Calculated properties

According to r²SCAN, CdSnGeZnSe4 (space group Pm) has a unit cell volume of 213.3 Å³ and a number of formula units Z of 1.